Computed values

At the DFT-HSE06 level, In<sub>3</sub>AlRh<sub>2</sub>Cu<sub>2</sub>Fe<sub>4</sub>Hf<sub>4</sub> (space group Fmm2, #42) (+0.5% biaxial strain parallel to (001)) shows a N(E) within ~0.4 eV of E<sub>F</sub> of 0.257 states/eV per atom, a spin polarisation of the electronic states near the Fermi level of 10.81 % and a maximum local spin moment of 2.758 μB. At the r2SCAN with HSE06 band edges level, F on Te's site in Cu2MgSiTeSe3 (space group Cm) (in the growth that favours it most) shows a formation energy with the Fermi level at midgap of 2.07 eV. According to DFT-r2SCAN, Ti<sub>3</sub>PN<sub>2</sub> (space group P6<sub>3</sub>/mmc, #194) has an intraband plasma frequency of 4.44 eV, an RMS Fermi velocity of 3.46 ×10⁵ m/s, a λ × ρ<sub>0</sub> of 9.53 ×10⁻¹⁶ Ω m², a plasma frequency along the direction where it is lowest of 4.06 eV, a largest intraband plasma frequency of 5.13 eV and a ρλ along the most favorable axis of 7.77 ×10⁻¹⁶ Ω m². At the DFT-r2SCAN level, NbHfPb<sub>2</sub>O<sub>6</sub> (space group P4/mmm, #123) (P4/mmm-type order, 33% pairs of dissimilar atoms) shows a calculated bandgap energy of 0.00 eV.